Computed values

Q: What does r²SCAN+rVV10 give for BiSbOS2 (space group P4/nmm)?
A: The energy separation between the two highest valence bands is 0.00 eV.

Task: estimate the r²SCAN+rVV10 result for rock-salt SrO (space group Fm-3m).
Answer: ΔEf -3.04 eV/atom
Experiment gives it a formation enthalpy of -604 kJ/mol (cubic).

Task: estimate the r2SCAN result for NaSbTeO6 (space group Imma).
Answer: compression modulus 126 GPa

Q: What does r2SCAN give for RhZn2Ge2 (space group C2/m)?
A: The unscreened free-carrier plasma energy ħω_p is 4.77 eV, the minimum unscreened ħω_p over polarizations is 3.32 eV, the lowest plasmon energy ħω_pl is 16.92 eV, the LSPR quality factor −ε′/ε″ (λ = 633 nm) is 0.09, the αs (opaque sample) is 36 % and the T_vis of a 10 nm film is 18 %.

Task: estimate the r²SCAN+rVV10 shifted to the HSE06 gap result for SbI2Cl (space group Imm2).
Answer: refractive index in the long-wavelength limit 2.56, ε∞ 6.55, index of refraction at 589 nm 2.92, long-wavelength birefringence 0.622, birefringence (λ = 589 nm) 0.862 and absorption threshold for vertical transitions at α = 1 μm⁻¹ 2.55 eV

Q: What does r²SCAN+rVV10 give for Fr3P (space group P63/mmc)?
A: The Re(ε) at 633 nm is 6.0 and the dielectric loss factor ε″ at 633 nm wavelength is 4.4.

Q: What does r2SCAN give for ZrTi5Ga3 (space group P6_3/mcm)?
A: The ΔEf is -0.45 eV/atom.

Q: What does r2SCAN give for Mo2P3 (space group P-6m2)?
A: The optical absorption per unit volume of a small spherical particle in water between 400 and 700 nm is 7.6 μm²/μm³ and the optical absorption per unit volume of a small spherical particle in water between 700 and 1350 nm is 3.2 μm²/μm³.

Task: estimate the r²SCAN+rVV10 result for an InSe(0001) [R3m]/GdVO4(100) [I4_1/amd] junction.
Answer: work per unit area to separate the interface into two free surfaces 0.29 J/m^2, shortest interatomic distance across the interface 3.05 Å and potential step due to the interface dipole -0.11 eV

Q: What does r²SCAN+rVV10 with HSE06 band edges give for a S self-interstitial in ordered GeSe0.875S0.125 (space group P-1) (in the growth that favours it most) (remark: further charges may be stable)?
A: The defect formation energy of the 0 charge state for EF at the valence band edge is 1.78 eV and the defect formation energy of the -2 charge state for EF at the valence band edge is 3.57 eV.

Q: What does HSE06 give for the (110) surface of Mg2Si (space group Fm-3m) (ending in Mg2Si over Mg2Si, from the bulk band edges)?
A: The VBM depth below vacuum is 4.12 eV.

Task: estimate the r2SCAN result for α-La3Al11.
Answer: fraction of the positive contribution to thermal expansion canceled by modes with negative Grüneisen parameters at 300 K (r2SCAN) 0.00 % and mean linear thermal expansion coefficient at 300 K within the full quasi-harmonic approximation (r2SCAN) 14.7 ppm/K